| formula | space group | theory | remark | result |
|---|---|---|---|---|
| Ag2CuPO4 | Cc | r2SCAN+rVV10 | - | unit cell volume 409.3 Å³; number of atoms in the cell 32 |
| calcite-type NiCO<sub>3</sub> | - | MACE-MPA-0 (machine-learned potential) | not the ground state | unit cell volume (hexagonal axes, Z = 6) 275.3 Å³ |
| Si<sub>8</sub>C<sub>7</sub>Ge | Pm, monoclinic | PBEsol | - | unit cell volume 182.5 Å³; number of atoms in the cell 16 |
| Cs<sub>2</sub>NaAuCl<sub>6</sub> | I4/mmm, tetragonal | PBE | - | unit cell volume 654.2 Å³; number of formula units Z 2 |
| Y2In2S | R-3m | HISS | - | unit cell volume (hexagonal axes) 395.6 Å³; number of atoms in the cell 15; volume per atom 26.37 Å³ |
| BaNi<sub>3</sub>Si | P4/nmm, tetragonal | SevenNet-0 (machine-learned potential) | - | unit cell volume (Z = 2) 179.6 Å³; volume per atom 17.96 Å³ |
| NaRhSe<sub>2</sub> | R-3m, rhombohedral | r²SCAN | - | unit cell volume (hexagonal axes) 243.5 Å³; number of atoms in the cell 12; volume per atom 20.29 Å³ |
| Hf<sub>3</sub>Tc<sub>2</sub>Tl | P4/mmm, tetragonal | r²SCAN | - | unit cell volume (6 atoms) 113.6 Å³ |
| RuNiAl<sub>2</sub> | P4/mmm, tetragonal | HSE06 | - | unit cell volume (4 atoms) 50.17 Å³ |
| CuTiGe | P6<sub>3</sub>mc, hexagonal | PET-OMAD-S (machine-learned potential) | - | unit cell volume (6 atoms) 84.60 Å³ |
| Ir<sub>2</sub>ZnAl | P4/mmm, tetragonal | vdW-DF3-opt2 | - | unit cell volume 54.20 Å³; number of formula units Z 1 |
| 6R-CaSi<sub>2</sub> | R-3m, rhombohedral | PET-MAD-S 1.6 (machine-learned potential) | - | unit cell volume (hexagonal axes, Z = 6) 393.5 Å³ |
| Nb3N2 | R-3c | HSE06 | - | unit cell volume (hexagonal axes, Z = 6) 366.0 Å³; volume per atom 12.20 Å³ |
| KN3 | R-3m | SevenNet-l3i5 (machine-learned potential) | - | unit cell volume (hexagonal axes, Z = 3) 257.3 Å³ |
| CsCl-type CaPd | Pm-3m | PET-MAD-S 1.6 (machine-learned potential) | - | unit cell volume (2 atoms) 42.90 Å³ |
| Sn<sub>4</sub>S<sub>2</sub>SeTe | C2/m, monoclinic | PBE | - | unit cell volume 445.3 Å³; number of formula units Z 2; volume per atom 27.83 Å³ |